{"compound": "Y2AlSi", "space_group": "Amm2", "method": "r2SCAN", "resistivity times mean free path along worst axis [×10⁻¹⁶ Ω m²]": 156}
{"compound": "Mn₂RhS₄", "space_group": "C2/m", "method": "r2SCAN", "resistivity times mean free path along worst axis [×10⁻¹⁶ Ω m²]": 122}
{"compound": "Y₇Sn₃C₂", "space_group": "I4/mmm", "method": "r2SCAN", "resistivity times mean free path along worst axis [×10⁻¹⁶ Ω m²]": 64.5}
{"compound": "ThCuAsO", "space_group": "P4/nmm", "method": "r2SCAN", "resistivity times mean free path along worst axis [×10⁻¹⁶ Ω m²]": 917}
{"compound": "CuNiF5", "space_group": "P-1", "method": "r²SCAN+U", "resistivity times mean free path along worst axis [×10⁻¹⁶ Ω m²]": 76.1, "spin polarisation of current [%]": 100}
{"compound": "Ti₂RhPdAl₂", "space_group": "P6̄m2", "method": "r2SCAN", "resistivity times mean free path along worst axis [×10⁻¹⁶ Ω m²]": 18.0}
{"compound": "Hf₂NbZn", "space_group": "P4/mmm", "method": "r2SCAN", "resistivity times mean free path along worst axis [×10⁻¹⁶ Ω m²]": 16.3}
{"compound": "Mg5Ga4Al4", "space_group": "I4/m", "method": "r2SCAN", "resistivity times mean free path along worst axis [×10⁻¹⁶ Ω m²]": 16.0}